First-principles data

Calculations on ThSe₂(001) surface [Pnma] (outermost layer Se, subsurface Th) with r2SCAN+rVV10 yield a tensile surface stress averaged over directions of 0.3 N/m.
With r2SCAN meta-GGA, we obtain for the (0001) surface of LaPd2In [P63/mmc] (ending in half a plane of La over Pd) a tensile surface stress averaged over directions of 0.5 N/m.